K2GdP2S7 [C2] was studied in r2SCAN+rVV10, where its volume of the conventional unit cell (48 atoms) equals 1243 Å³.
Within TM, Co2HfSi2 [I4/mmm] is found to have a volume of the conventional unit cell (10 atoms) of 129.5 Å³.
Sr2TiAlO6 [Fm-3m] was studied in GGA-PBEsol, where its volume of the conventional unit cell equals 452.7 Å³ and its number of formula units Z equals 4.
Within PET-OMat-S (machine-learned potential), PdMnTe2Se2 [P2/m] is found to have a volume of the conventional unit cell (6 atoms) of 142.2 Å³.
CdVO3 [I4/mcm] was studied in MACE-MPA-0 (machine-learned potential), where its volume of the conventional unit cell (Z = 4) equals 226.2 Å³ and its volume per atom equals 11.31 Å³.
Within r2SCAN+rVV10, CsYO2 [P63/mmc] is found to have a volume of the conventional unit cell of 145.7 Å³, a number of formula units Z of 2 and a volume per atom of 18.21 Å³.
Within PBE+D3(BJ), NbSbCl [R3m] is found to have a volume of the conventional unit cell (hexagonal axes, 9 atoms) of 200.1 Å³ and a volume per atom of 22.24 Å³.
Within r²SCAN, Sc2MgMn3P3 [Amm2] is found to have a volume of the conventional unit cell (18 atoms) of 277.6 Å³.